Calculated properties

monoclinic Zr-Sc-Ru-In compound ZrSc5Ru8In2 in P2/m was studied in DFT-r2SCAN, where its elastic Debye temperature equals 381.9 K.